First-principles data

NbRhCu4 (F-43m) / r2SCAN / unit cell volume (24 atoms): 303.8 Å³
YNi2Zn3 (#191) / r2SCAN / conventional cell volume: 90.24 Å³ / number of formula units Z: 1